At the r²SCAN level, SnZnHfMg (space group Pmmm) shows a mean Bader basin volume (Mg) of 6.2 Å³, a mean Bader basin volume (Hf) of 19.5 Å³, a mean Bader basin volume (Zn) of 21.3 Å³ and a mean Bader basin volume (Sn) of 29.9 Å³.

At the r²SCAN level, Ag8TeCl6 (space group R-3) shows a mean Bader basin volume (Ag) of 20.4 Å³, a mean Bader basin volume (Te) of 28.7 Å³ and a mean Bader basin volume (Cl) of 25.4 Å³.

According to r²SCAN, SrCaCuAs2 (space group Cmc21) has a mean Bader basin volume (Sr) of 21.1 Å³, a mean Bader basin volume (Ca) of 13.5 Å³, a mean Bader basin volume (Cu) of 16.5 Å³ and a mean Bader basin volume (As) of 35.3 Å³.

At the r²SCAN level, V2C (divanadium carbide) (space group P-3m1) shows a mean Bader basin volume (V) of 10.9 Å³ and a mean Bader basin volume (C) of 10.4 Å³.

At the r²SCAN level, Ta2CeSr2N6 (space group I4/mmm) shows a mean Bader basin volume (Sr) of 17.5 Å³, a mean Bader basin volume (Ce) of 15.5 Å³, a mean Bader basin volume (Ta) of 11.0 Å³ and a mean Bader basin volume (N) of 15.2 Å³.

At the r²SCAN level, AmB2O4Cl (space group P-1) shows a mean Bader basin volume (Am) of 17.6 Å³, a mean Bader basin volume (B) of 1.5 Å³, a mean Bader basin volume (O) of 13.7 Å³ and a mean Bader basin volume (Cl) of 27.9 Å³.

According to r²SCAN, Sn3Sc5 (space group I4/mcm) has a mean Bader basin volume (Sc) of 14.3 Å³ and a mean Bader basin volume (Sn) of 38.3 Å³.

According to r²SCAN, Y2Pd2O7 (space group Fd-3m) has a mean Bader basin volume (Y) of 11.9 Å³, a mean Bader basin volume (Pd) of 11.4 Å³ and a mean Bader basin volume (O) of 12.0 Å³.

At the r2SCAN+U level, YVSbO6 (space group Cc) shows a mean Bader basin volume (Y) of 12.9 Å³, a mean Bader basin volume (V) of 6.8 Å³, a mean Bader basin volume (Sb) of 8.8 Å³ and a mean Bader basin volume (O) of 13.8 Å³.

According to r²SCAN, Ca4YbO(BO3)3 (space group Cm) has a mean Bader basin volume (Ca) of 11.7 Å³, a mean Bader basin volume (Yb) of 12.7 Å³, a mean Bader basin volume (B) of 1.6 Å³ and a mean Bader basin volume (O) of 15.6 Å³.

At the r²SCAN level, BaSbF7 (space group P-1) shows a mean Bader basin volume (Ba) of 24.4 Å³, a mean Bader basin volume (Sb) of 8.1 Å³ and a mean Bader basin volume (F) of 14.4 Å³.

At the r²SCAN level, RhSbSe (space group P213) shows a mean Bader basin volume (Rh) of 17.7 Å³, a mean Bader basin volume (Sb) of 21.1 Å³ and a mean Bader basin volume (Se) of 21.5 Å³.

According to r²SCAN, Mo2N (dimolybdenum nitride) (space group Pbcn) has a mean Bader basin volume (Mo) of 14.1 Å³ and a mean Bader basin volume (N) of 8.4 Å³.

At the r2SCAN+rVV10 level, Ta2K3S11 (space group C2/c) shows a mean Bader basin volume (K) of 21.5 Å³, a mean Bader basin volume (Ta) of 12.1 Å³ and a mean Bader basin volume (S) of 28.9 Å³.

According to r2SCAN+rVV10, TiIn3Sc3Se8 (space group R-3m) has a mean Bader basin volume (Sc) of 10.8 Å³, a mean Bader basin volume (In) of 26.4 Å³, a mean Bader basin volume (Ti) of 10.1 Å³ and a mean Bader basin volume (Se) of 31.7 Å³.

At the r²SCAN level, AlMn5Zr (space group Pnma) shows a mean Bader basin volume (Zr) of 15.6 Å³, a mean Bader basin volume (Mn) of 15.3 Å³ and a mean Bader basin volume (Al) of 12.9 Å³.